First-principles data

CaSrTe2 [P4/mmm] by r2SCAN+rVV10 => unsigned quadrupole coupling constant (QCC) of Ca 0.033 MHz, highest Ca NQR frequency 0.007 MHz
MgRhZn [Imma] by r²SCAN => average volume per atom 15.6 Å^3/atom
K2Be(SO4)2·2H2O [P21/c] by r²SCAN => computed electronic band gap 6.06 eV
orthorhombic Na3AgO2(110) on top of cubic ZnGa2O4(100) by r2SCAN+rVV10 => closest atomic contact across the interface 1.87 angstrom, dipole-induced potential shift at the interface -3.96 eV
VSe2/GaTe monolayer by r2SCAN+rVV10 with HSE06 band edges (remark: this method failed a lab check: a barrier's change between two contacts, against spectra) => barrier height ΦBn 1.417 eV, barrier height ΦBp 0.705 eV
AsLiMn [P4/nmm] by r²SCAN => electron effective mass 0.75 mₑ
CeCs2Se4Tl [P2/m] by r2SCAN+rVV10 => E_f -1.35 eV/atom
GeSi2TaW2 [Amm2] by TM (remark: doubtful: it includes the strain energy of another functional's geometry) => E_f 0.00 eV/atom
CaNi4Si6 [I-42m] by r²SCAN => electron occupation of the 3d subshell per nickel atom 8.9, mean energy of the filled nickel 3d states measured from the Fermi level -3.26 eV, electron occupation of the 3p subshell per silicon atom 2.9, mean energy of the filled silicon 3p states measured from the Fermi level -4.40 eV
CoGa6Rh5 [Immm] by r²SCAN => plasma energy 3.75 eV, RMS Fermi velocity 4.52 ×10⁵ m/s, product of resistivity and mean free path 19.5 ×10⁻¹⁶ Ω m², minimum plasma frequency 3.55 eV, maximum plasma frequency 4.05 eV, ρλ product along the best axis 15.7 ×10⁻¹⁶ Ω m²
C4Co4LuY3 [I-42m] by r²SCAN => E_f -0.41 eV/atom
Ag3Cu3P2S8 [P1] by r²SCAN (remark: signs depend on the cell's orientation) => SHG coefficient d11 22.1 pm/V, SHG coefficient d12 -13.2 pm/V, SHG coefficient d31 10.4 pm/V, SHG coefficient d32 -9.21 pm/V, SHG coefficient d13 -8.83 pm/V, SHG coefficient d23 6.43 pm/V
Cl5CoCs3 [Pnma] by r2SCAN+U+rVV10 => ρ_calc 3.49 g/cm^3, energy relative to the most stable decomposition products 0 meV/atom
AgBiF4 [P4/mmm], Ag on Bi's site by r2SCAN with HSE06 band edges (remark: further charges may be stable) => zero-phonon energy for electron capture at a centre of charge -1 1.84 eV, relaxation energy for electron capture in charge state -1 1.34 eV, avg. phonon energy (e⁻ capture at q = -1) 42 meV, S (Huang–Rhys, lower bound) for e⁻ capture at q = -1 32.2, classical NMP barrier (e⁻ capture, initial charge state -1) 0.05 eV
B4OsPu [Cmmm] by r²SCAN => modulus of elasticity in shear 202 GPa, Young's modulus (Y) 475 GPa, Poisson's ratio σ 0.18, ρ_calc 12.8 g/cm^3, bulk modulus 244 GPa, universal elastic anisotropy index 0.06
C8H6N2S6 [P21/c] by r2SCAN+rVV10 => electron occupation of the 2p subshell per carbon atom 2.6, normalized first moment of the occupied C 2p projected density of states about the VBM -5.83 eV, electron occupation of the 1s subshell per hydrogen atom 0.6, normalized first moment of the occupied H 1s projected density of states about the VBM -5.63 eV, electron occupation of the 2p subshell per nitrogen atom 3.0, normalized first moment of the occupied N 2p projected density of states about the VBM -6.53 eV